DFT results

HSE06 hybrid DFT gives F-43m InP(110) on F-43m InAs(110) (remark: this method missed its lab check) a conduction offset (film less substrate) of 0.67 eV. Measurements on the interface of InP with InAs find a conduction band offset of 0.5 eV (InP's edge is the higher).
r2SCAN meta-GGA predicts that Mn₄Fe₃Al (Immm) has a volume of 12.7 Å³ per atom.
r2SCAN meta-GGA predicts that AuAgCl₆ (P312) (under +2.25% shear between [0001] and [1-100]) (remark: without LO-TO splitting) has a highest zone-center phonon frequency of 304 cm⁻¹.
r2SCAN+U+rVV10 predicts that NiO2F (P-1) has an elastic constant (C44) of 12.5 GPa, an elastic constant (C55) of 16.5 GPa, an elastic constant (C66) of 46.3 GPa, an elastic constant (C14) of 0.3 GPa, an elastic constant (C15) of -0.5 GPa and an elastic constant (C16) of 0.0 GPa.
r2SCAN meta-GGA predicts that KSr₂RuO₅ (Immm) has a field gradient Vzz (K) of 3.18 ×10²¹ V/m², a field gradient's asymmetry (K) of 0.03, a quadrupole coupling size (K) of 4.63 MHz, a highest NQR line (K) of 2.32 MHz, a field gradient Vzz (Sr) of 4.41 ×10²¹ V/m² and a field gradient's asymmetry (Sr) of 0.74.
HSE06 hybrid DFT gives ordered LiBr₀.₅I₀.₅ (I-42d) a calculated smallest direct gap of 5.453 eV and a hole mass (harmonic mean over directions) of 1.425 m_e.
r2SCAN+rVV10 gives KHF (C2/m) a calculated band gap of 6.67 eV.
rev-vdW-DF2 gives CaSnC₄N₄S₄ (C2) (remark: doubtful: it includes the strain energy of another functional's geometry) a formation energy of -0.21 eV per atom.
r2SCAN meta-GGA predicts that TiC on AlN(10-10) has an interface energy of 1.82 J/m².
r2SCAN with HSE06 band edges gives the point defect Li(Be) in MgBeSe₂ (I-42d) (optimal growth conditions for forming the defect) (remark: further charges may be stable) a formation energy with Fermi level at valence band top (charge +1) of 1.22 eV, a formation energy with Fermi level at valence band top (charge 0) of 0.99 eV and a formation energy with Fermi level at valence band top (charge -1) of 1.80 eV.
r2SCAN+U predicts that K2MoCl2F4 (C2/m) has a net magnetic moment of 0.22 μB per atom.
BEEF-vdW predicts that PmAlO₃ (Pnma) has a volume of 10.9 Å³ per atom.
r2SCAN+rVV10 gives P6/mmm YSi2(11-20) on P-3m1 CaZn2As2(0001) (remark: this method failed a lab check: work of separation) a work of separation of 1.33 J/m².
r2SCAN meta-GGA predicts that Sc₂FeRuIn₂ (Amm2) (under uniaxial strain of +1.2% in the [100] direction) has a volume of 17.8 Å³ per atom.
r2SCAN+rVV10 predicts that CaLaY₂As₄ (P2/m) has a permittivity at 633 nm (ε1) of 4.0 and a permittivity at 633 nm (ε2) of 6.5.
MACE-MPA-0 (machine-learned potential) gives BaAu3Cu2 (P6/mmm) an elastic constant C44 of 33.13 GPa, a Poisson's ratio (Hill average) of 0.348, a longitudinal speed of sound in a polycrystal of 2.966 km/s, a transverse speed of sound in a polycrystal of 1.432 km/s and an elastic Debye temperature of 174.5 K.
r2SCAN+rVV10 gives C10H6N4O4S2 (P21/c) a mean Bader basin volume (C) of 9.3 Å³, a mean Bader basin volume (H) of 5.3 Å³, a mean Bader basin volume (O) of 15.8 Å³, a mean Bader basin volume (N) of 11.1 Å³ and a mean Bader basin volume (S) of 22.6 Å³.
HSE06 hybrid DFT gives SbSeI (Pnma) (after r2SCAN+rVV10 structural relaxation) a calculated band gap of 1.99 eV. In experiments on SbSeI (Pnma), the band gap is 1.7 eV.
PET-OMat-S (machine-learned potential) predicts that Nb₃Co₂Al₃ (P-62m) has a lowest optical phonon at the zone centre (negative if imaginary) of 118.3 cm⁻¹.
r2SCAN meta-GGA predicts that Sc₃Te₂S₂ (C2/m) (at 300 kelvin) has a cubic forces at classical thermal displacements percent of harmonic of 18, a four phonon percent of heat carrying phonons scattering of 4 and a tunnelling percent of conductivity of 1.
r2SCAN meta-GGA gives Sc₄TcTl₃ (P4/mmm) a field gradient Vzz (Tc) of 9.81 ×10²¹ V/m², a field gradient's asymmetry (Tc) of 0.00, a quadrupole coupling size (Tc) of 30.6 MHz and a highest NQR line (Tc) of 5.10 MHz.
r2SCAN+rVV10 with HSE06 band edges predicts that the iridium(111)/rhombohedral molybdenum disulfide (0001) interface (remark: this method failed a lab check: a barrier's change between two metals on one substrate) has an electron barrier of 0.626 eV and a hole barrier of 0.784 eV.
r2SCAN meta-GGA predicts that rhombohedral NaNbO₃ (R3c) has a vibrational free energy (50 K) of 63 meV/atom, a vibrational free energy (100 K) of 61 meV/atom, a vibrational free energy (200 K) of 52 meV/atom, a vibrational free energy (298 K) of 34 meV/atom, a vibrational free energy (600 K) of -56 meV/atom and a vibrational free energy (1000 K) of -231 meV/atom.
r2SCAN+U+rVV10 shifted to the HSE06 gap gives NaNi₄(CO₃)₃(OH)₃·3H₂O (P6₃) an onset of direct absorption at 1 per μm of 5.39 eV, a calculated onset above band gap of 0.00 eV, an onset of direct absorption at 10 per μm of 5.76 eV, a direct absorption at 589 nm of 0.00 per μm and an efficiency of an ideal solar cell 0.5 μm thick by direct absorption of 0.0 %.